Computed values

When cubic InS [Fm-3m] is calculated with DFT-LDA, the N(E) within ~0.2 eV of EF is 0.492 states/eV per atom and the ⟨vF⟩ is 7.873 10⁵ m/s.
We ran HSE on hexagonal HfBe2 [P6/mmm] (+2.25% strain applied along the [11-20] axis) and found that its N(E) within ~0.2 eV of EF is 0.386 states/eV per atom, its ⟨vF⟩ is 6.918 10⁵ m/s, its E_strain is 5.056 meV per atom and its σ (uniaxial, tension positive) is 5.306 GPa.
When orthorhombic Ir5Ru [Cmmm] (+3% biaxial strain parallel to (001)) is calculated with r²SCAN, the N(E) within ~0.2 eV of EF is 0.895 states/eV per atom, the E_strain is 48.49 meV per atom and the average in-plane stress (σxx + σyy)/2 (tensile > 0) is 17.49 GPa.
When hexagonal Sc2AsBi [P63/mmc] (pressurized to 1.5 GPa) is calculated with DFT-LDA, the N(E) within ~0.2 eV of EF is 0.439 states/eV per atom.
When CaPdCuGa2 [I-4m2] (at 2.5 GPa) is calculated with r²SCAN, the N(E) within ~0.2 eV of EF is 0.449 states/eV per atom.
When rhombohedral Sb (under biaxial strain of +1% in the (11-20) plane, other dimensions fixed) is calculated with DFT-LDA (remark: doubtful: the k-mesh, or the interpolation on it, may be too coarse), the N(E) within ~0.2 eV of EF is 0.075 states/eV per atom.
When the (10-10) surface plane of trigonal Y3Sb2S [P-3m1] (14.4-Å-thick slab) is calculated with HSE03 (remark: doubtful), the N(E) within ~0.2 eV of EF is 0.379 states/eV per atom.
We ran GGA-PBEsol on the (010) surface plane of orthorhombic Au5Pt [Cmmm] (11.9-Å-thick slab) (remark: doubtful: the k-mesh, or the interpolation on it, may be too coarse) and found that its N(E) within ~0.2 eV of EF is 0.323 states/eV per atom.
We ran r²SCAN on trigonal Sn3Au3AgIn2 [P3m1] (remark: doubtful) and found that its N(E) within ~0.2 eV of EF is 0.285 states/eV per atom.
We ran GGA-PBEsol on HfNbW2C4 [Cmmm] (on the lattice of HfNbTi2C4) and found that its N(E) within ~0.2 eV of EF is 0.341 states/eV per atom.
When the (100) surface plane of tetragonal Zn2Au4Ce [I4/mmm] (3.5-Å-thick slab) is calculated with rVV10, the N(E) within ~0.2 eV of EF is 1.059 states/eV per atom, the electron spin polarization in an energy window around EF is 68.55 % and the maximum site-projected spin moment is 1.148 Bohr magnetons.
When orthorhombic GaZnLa [Ima2] is calculated with GGA-PBEsol, the N(E) within ~0.2 eV of EF is 0.477 states/eV per atom, the Voigt–Reuss–Hill shear modulus is 42.42 GPa, the aggregate Young's modulus Y (VRH) is 103.9 GPa, the energy difference ΔE with respect to the Imm2 phase is 6.80 meV per atom, the polycrystalline Poisson's ratio ν (Hill average) is 0.225 and the speed of sound (longitudinal, polycrystalline) is 4.128 km s⁻¹.
We ran optB88-vdW on monoclinic InHgSb [C2/m] and found that its N(E) within ~0.2 eV of EF is 0.359 states/eV per atom.
We ran GGA-PBEsol on orthorhombic Zn2LaGeO [Cmcm] (fixed LaZn2GeC cell) and found that its N(E) within ~0.2 eV of EF is 0.458 states/eV per atom.
We ran HSEsol+SOC on the (11-20) surface of LaTaSi3 [P63/mmc] (6.2 Å film) and found that its N(E) within ~0.2 eV of EF is 0.437 states/eV per atom.
We ran PBEsol+SOC on TiCo4Cu [F-43m] and found that its N(E) within ~0.2 eV of EF is 1.339 states/eV per atom, its maximum site-projected spin moment is 1.262 Bohr magnetons and its largest orbital moment magnitude on any atom is 0.074 Bohr magnetons.